Calculated properties

Ni4FeS4 (I-42m) by r2SCAN meta-GGA => Im ε_inter at ħω = 3 eV 5.2, Im ε_inter at ħω = 5 eV 3.7
Ta₂Nb₅Ir (I4/mmm, tetragonal) by r2SCAN meta-GGA => Im ε_inter at ħω = 0.5 eV 73, Im ε_inter at ħω = 0.75 eV 70, Im ε_inter at ħω = 1 eV 51, Im ε_inter at ħω = 1.25 eV 42, Im ε_inter at ħω = 1.5 eV 35, Im ε_inter at ħω = 2 eV 29
L12 lanthanum tristannide (Pm-3m, cubic) by r2SCAN meta-GGA => Im ε_inter at ħω = 3 eV 12, Im ε_inter at ħω = 5 eV 6.1
ScPdCuZn (F-43m, cubic) by r2SCAN meta-GGA => Im ε_inter at ħω = 3 eV 8.6, Im ε_inter at ħω = 5 eV 8.5
Ag₂Sb₃Te₃Se₂ (I4/mmm, tetragonal) by r2SCAN+rVV10 => Im ε_inter at ħω = 0.5 eV 48, Im ε_inter at ħω = 0.75 eV 28, Im ε_inter at ħω = 1 eV 22, Im ε_inter at ħω = 1.25 eV 20, Im ε_inter at ħω = 1.5 eV 17, Im ε_inter at ħω = 2 eV 15
SrPd₄In₆ (I-42m, tetragonal) by r2SCAN meta-GGA => Im ε_inter at ħω = 0.5 eV 52, Im ε_inter at ħω = 0.75 eV 29, Im ε_inter at ħω = 1 eV 19, Im ε_inter at ħω = 1.25 eV 32, Im ε_inter at ħω = 1.5 eV 28, Im ε_inter at ħω = 2 eV 23
Sr₂PtAs₂ (C2/m, monoclinic) by r2SCAN+rVV10 => Im ε_inter at ħω = 3 eV 8.7, Im ε_inter at ħω = 5 eV 6.3
TaIr₂ (Cmmm, orthorhombic) by r2SCAN meta-GGA => Im ε_inter at ħω = 0.5 eV 38, Im ε_inter at ħω = 0.75 eV 27, Im ε_inter at ħω = 1 eV 26, Im ε_inter at ħω = 1.25 eV 28, Im ε_inter at ħω = 1.5 eV 33, Im ε_inter at ħω = 2 eV 31
BaSrGa₂Ge₂ (P6₃/mmc, hexagonal) by r2SCAN meta-GGA => Im ε_inter at ħω = 3 eV 14, Im ε_inter at ħω = 5 eV 6.6
PuCoBC (P4/nmm) by r2SCAN meta-GGA => Im ε_inter at ħω = 3 eV 12, Im ε_inter at ħω = 5 eV 7.4
La₂Au₄ZnSi₃ (P-4m2, tetragonal) by r2SCAN meta-GGA => Im ε_inter at ħω = 3 eV 12, Im ε_inter at ħω = 5 eV 7.5
Y2CuGa5 (I4mm) by r2SCAN meta-GGA => Im ε_inter at ħω = 3 eV 13, Im ε_inter at ħω = 5 eV 7.4
Ti₄N₃ (R-3m, rhombohedral) by r2SCAN meta-GGA => Im ε_inter at ħω = 3 eV 8.7, Im ε_inter at ħω = 5 eV 7.7
Cs₂KPa₂O₇ (I4/mmm, tetragonal) by r2SCAN meta-GGA => Im ε_inter at ħω = 3 eV 0.06, Im ε_inter at ħω = 5 eV 2.5
SeBr2Cl3F6 (C2/m) by r2SCAN+rVV10 => Im ε_inter at ħω = 3 eV 2.1, Im ε_inter at ħω = 5 eV 0.52
HfPdZn₁₁ (C2/m, monoclinic) by r2SCAN meta-GGA => Im ε_inter at ħω = 3 eV 22, Im ε_inter at ħω = 5 eV 6.2
Ba₂Pt₆SbP (C2/m, monoclinic) by r2SCAN meta-GGA => Im ε_inter at ħω = 0.5 eV 47, Im ε_inter at ħω = 0.75 eV 34, Im ε_inter at ħω = 1 eV 27, Im ε_inter at ħω = 1.25 eV 21, Im ε_inter at ħω = 1.5 eV 20, Im ε_inter at ħω = 2 eV 19
Ba₃Ta₂N₅F₂ (I4/mmm, tetragonal) by r2SCAN meta-GGA => Im ε_inter at ħω = 3 eV 2.6, Im ε_inter at ħω = 5 eV 4.5
Cu₄Au₃Ge (P4/mmm, tetragonal) by r2SCAN meta-GGA => Im ε_inter at ħω = 0.5 eV 131, Im ε_inter at ħω = 0.75 eV 82, Im ε_inter at ħω = 1 eV 41, Im ε_inter at ħω = 1.25 eV 21, Im ε_inter at ħω = 1.5 eV 13, Im ε_inter at ħω = 2 eV 9.7
Mn₆FeCo (P4/mmm, tetragonal) by r2SCAN meta-GGA => Im ε_inter at ħω = 3 eV 17, Im ε_inter at ħω = 5 eV 6.8
YScNiZn (F-43m) by r2SCAN meta-GGA => Im ε_inter at ħω = 0.5 eV 111, Im ε_inter at ħω = 0.75 eV 32, Im ε_inter at ħω = 1 eV 13, Im ε_inter at ħω = 1.25 eV 7.3, Im ε_inter at ħω = 1.5 eV 6.6, Im ε_inter at ħω = 2 eV 9.6
Ni4IrPt5 (P4/mmm) by r2SCAN meta-GGA => Im ε_inter at ħω = 3 eV 13, Im ε_inter at ħω = 5 eV 5.3
TiPd₆In₅ (Cmmm, orthorhombic) by r2SCAN meta-GGA => Im ε_inter at ħω = 3 eV 9.7, Im ε_inter at ħω = 5 eV 7.3
Ba₃Pt (Cmcm, orthorhombic) by r2SCAN+rVV10 => Im ε_inter at ħω = 3 eV 5.8, Im ε_inter at ħω = 5 eV 3.4
LaRuIn (C2/m, monoclinic) by r2SCAN meta-GGA => Im ε_inter at ħω = 3 eV 13, Im ε_inter at ħω = 5 eV 9.1
Ti₅Ir₄Zn (P4/mmm, tetragonal) by r2SCAN meta-GGA => Im ε_inter at ħω = 0.5 eV 76, Im ε_inter at ħω = 0.75 eV 47, Im ε_inter at ħω = 1 eV 28, Im ε_inter at ħω = 1.25 eV 22, Im ε_inter at ħω = 1.5 eV 17, Im ε_inter at ħω = 2 eV 16
Zr5Sb3O (P63/mcm) by r2SCAN meta-GGA => Im ε_inter at ħω = 0.5 eV 64, Im ε_inter at ħω = 0.75 eV 44, Im ε_inter at ħω = 1 eV 40, Im ε_inter at ħω = 1.25 eV 34, Im ε_inter at ħω = 1.5 eV 32, Im ε_inter at ħω = 2 eV 18
BaRh3Si6 (Cmcm) by r2SCAN meta-GGA => Im ε_inter at ħω = 0.5 eV 29, Im ε_inter at ħω = 0.75 eV 22, Im ε_inter at ħω = 1 eV 20, Im ε_inter at ħω = 1.25 eV 18, Im ε_inter at ħω = 1.5 eV 16, Im ε_inter at ħω = 2 eV 19
Y₂RuZn₂ (Immm, orthorhombic) by r2SCAN meta-GGA => Im ε_inter at ħω = 0.5 eV 63, Im ε_inter at ħω = 0.75 eV 48, Im ε_inter at ħω = 1 eV 31, Im ε_inter at ħω = 1.25 eV 22, Im ε_inter at ħω = 1.5 eV 21, Im ε_inter at ħω = 2 eV 16
YPt₆B₂ (P6/mmm, hexagonal) by r2SCAN meta-GGA => Im ε_inter at ħω = 0.5 eV 43, Im ε_inter at ħω = 0.75 eV 17, Im ε_inter at ħω = 1 eV 23, Im ε_inter at ħω = 1.25 eV 22, Im ε_inter at ħω = 1.5 eV 20, Im ε_inter at ħω = 2 eV 17
YPtP (P63/mmc) by r2SCAN meta-GGA => Im ε_inter at ħω = 0.5 eV 16, Im ε_inter at ħω = 0.75 eV 31, Im ε_inter at ħω = 1 eV 24, Im ε_inter at ħω = 1.25 eV 20, Im ε_inter at ħω = 1.5 eV 14, Im ε_inter at ħω = 2 eV 8.5
ScRu₅Ga₆ (Immm, orthorhombic) by r2SCAN meta-GGA => Im ε_inter at ħω = 3 eV 14, Im ε_inter at ħω = 5 eV 9.1